Simulation summary

We ran PBE+rVV10L on N8PbSi5 [F-43m] and found that its unit-cell volume is 531.1 Å³, its number of atoms in the cell is 56 and its volume per atom is 9.483 Å³.
We ran PET-OMat-S (machine-learned potential) on AlInTe6Zn3 [R3] and found that its cell volume V (hexagonal axes) is 1063 Å³, its number of atoms in the cell is 33 and its volume per atom is 32.21 Å³.
When C6Ca [Pm-3m] is calculated with MACE-MPA-0 (machine-learned potential), the cell volume V (7 atoms) is 50.74 Å³.
When MgO2Zn [Cm] is calculated with PBEsol, the cell volume V (16 atoms) is 189.6 Å³ and the volume per atom is 11.85 Å³.
When B2NO5SiY [P-1] is calculated with r²SCAN, the unit cell volume is 169.0 Å³ and the number of atoms in the cell is 20.
We ran MACE-MPA-0+D3(BJ) (machine-learned potential) on SnPb2Si3Ge6 [P31m] and found that its unit-cell volume is 303.5 Å³ and its number of formula units Z is 1.
We ran rVV10 on HfSe2TaTe2 [Cm] and found that its conventional cell volume (12 atoms) is 321.3 Å³.
When F7Ni2Tl3 [Cmmm] is calculated with r2SCAN+U+rVV10, the cell volume V (24 atoms) is 357.6 Å³.
When Ba2CuLiP2 [Pnma] is calculated with r²SCAN, the unit cell volume (Z = 4) is 587.3 Å³ and the volume per atom is 24.47 Å³.
We ran PBEsol on GeSn7 [Cm] and found that its volume of the unit cell is 531.3 Å³ and its number of formula units Z is 2.
When Al4CuInS8 [F-43m] is calculated with r²SCAN, the volume of the conventional unit cell (56 atoms) is 1033 Å³ and the volume per atom is 18.45 Å³.
When Al6As5P [P3m1] is calculated with PBEsol, the cell volume is 269.1 Å³ and the number of formula units Z is 1.
When CdPb4S3Se2 [I4/mmm] is calculated with HSE06, the volume of the unit cell (Z = 2) is 540.1 Å³.
We ran PBEsol on Co2AlS4 [Fd-3m] and found that its volume of the conventional unit cell (Z = 8) is 852.9 Å³.
When La2Mn3CoGe4 [C222] is calculated with PET-OMat-S (machine-learned potential), the unit-cell volume is 363.1 Å³, the number of formula units Z is 2 and the volume per atom is 18.16 Å³.
When SrAuAs [P-6m2] is calculated with HSE03+SOC, the volume of the conventional unit cell (3 atoms) is 75.02 Å³.